| formula | space group | system | theory | remark | result |
|---|---|---|---|---|---|
| CF5NS2 | P-1 | - | rVV10 | without LO-TO splitting | highest phonon wavenumber at q = 0 (without LO–TO splitting) 1875 cm^-1 |
| SrGeOS | Pbcm | at 600 K | DFT-r2SCAN | - | phonon frequency below which 50% of the heat is carried for a grain size of 100 nm 60 cm^-1; phonon frequency below which 90% of the heat is carried for a grain size of 100 nm 186 cm^-1 |
| MnAuSb2 | Pm | - | DFT-r2SCAN | - | number of electrons in occupied 5p states per Sb atom 3.6; antimony 5p band centre (filled states only, Fermi level at zero) -3.30 eV |
| BiFeO4 | I41md | - | r²SCAN+U | - | E_hull 43 meV/atom; ρ 7.49 g/cm3; formation energy with SOC -1.187 eV per atom |
| MoCoPt2 | P4/mmm | - | DFT (LDA) | - | electronic DOS in a window of about ±0.2 eV centered on the Fermi energy 1.508 states/eV per atom; average band velocity magnitude at EF 2.451 10⁵ m/s; degree of spin polarisation around EF 5.06 %; maximum spin magnetic moment on a single atom 0.358 μ_B |
| GaCrVO6 | P42nm | - | r²SCAN+U | - | Curie temperature TC 43 K; mean-field transition temperature TMF 59 K; Weiss temperature 59 K; energy span of the magnon dispersion 27 meV; spin-wave exchange stiffness D 55 meV Å²; micromagnetic exchange constant 0.51 pJ/m |
| C8H18N2O12Se2V2 | P-1 | - | r²SCAN+U+rVV10 | - | electron effective mass in a direction tilted 7 degrees from the perpendicular to the ab plane 14 mₑ |
| MoFeNiIr | I-4m2 | - | r²SCAN + SOC | - | iron orbital moment m_orb for S ∥ c 0.057 μ_B; iridium orbital moment m_orb for S ∥ c 0.025 μ_B; m_orb(Fe) for M ∥ a 0.066 μ_B |
| KGeICl2 | P21/m | - | r²SCAN+rVV10 | - | a-axis hole mass mh,a 0.24 mₑ; hole eff. mass (b direction) 8.1 mₑ; hole effective mass perpendicular to the ab plane 9.4 mₑ |
| zinc monoarsenide | Imm2 | - | DFT-r2SCAN | - | average Zn Bader charge 0.55 e; average As Bader charge -0.55 e |
| BaCaFeN2 | C2/m | at 600 K | DFT-r2SCAN | - | 50% quantile of the κL-weighted phonon frequency distribution 44 cm^-1; 90% quantile of the κL-weighted phonon frequency distribution 103 cm^-1 |
| Er3CuGeS7 | P63 | at 300 K | DFT-r2SCAN | - | phonon frequency below which 50% of the heat is carried for a grain size of 100 nm 43 cm^-1; phonon frequency below which 90% of the heat is carried for a grain size of 100 nm 93 cm^-1 |
| Ca2Zn2Bi3 | C2/m | - | r²SCAN+rVV10 | - | formation energy from the elements -0.54 eV per atom |
| ordered Hg0.5Zn0.5S | Pmn21 | H at an interstitial site, in the growth that favours it most | r²SCAN with HSE06 band edges | - | formation energy with the Fermi level at midgap 0.97 eV |
| SnGe3Si8 | P3m1 | - | PET-MAD-S 1.6 (machine-learned potential) | - | lowest zone-center optical phonon frequency (negative if imaginary) 46.47 cm^-1 |
| RbAuC2 | P4/mmm | -1.5% uniaxial strain along [001] | PET-OMat-S+D3(BJ) (machine-learned potential) | - | atomic volume 25.9 Å³ per atom |
| BaHfSi3O9 | P-6c2 | Ba vacancy, in the growth that favours it most | r²SCAN with HSE06 band edges | further charges may be stable | formation energy at the VBM for charge state -1 5.60 eV; formation energy at the VBM for charge state -2 7.41 eV |
| Ni2Ga3 | P-3m1 | - | DFT-r2SCAN | - | number of electrons in occupied 3d states per Ni atom 8.9; nickel 3d band centre (filled states only, Fermi level at zero) -2.28 eV; number of electrons in occupied 4s states per Ga atom 1.1; gallium 4s band centre (filled states only, Fermi level at zero) -7.20 eV; number of electrons in occupied 4p states per Ga atom 2.2; gallium 4p band centre (filled states only, Fermi level at zero) -4.20 eV |
| Rb3Cd2NiF9 | P-3m1 | - | r²SCAN+U | - | E_hull 0.0 meV/atom; ρ 4.97 g/cm3 |
| Cu2CdGeSe3S | Cm | - | strained cells' stresses (r²SCAN) | - | input longitudinal modulus for the AMSET calculation 102 GPa |
| Mg6NiPtPd4 | I4/mmm | -0.8% uniaxial strain along [001] | DFT-r2SCAN | - | lowest zone-center optical phonon frequency (negative if imaginary) 83.52 cm^-1 |
| Sc2Fe3Co | P63/mmc | - | DFT-r2SCAN | - | electronic DOS at the Fermi energy 0.37 per eV per atom |
| LaIrPtP2 | P4/nmm | - | DFT-r2SCAN | - | formation energy from the elements -1.17 eV per atom |
| Cs2RbGaF6 | C2/m | - | DFT-PBEsol | - | mean electronic dielectric constant ε∞ 2.337; orientationally averaged refractive index in the long-wavelength limit 1.529 |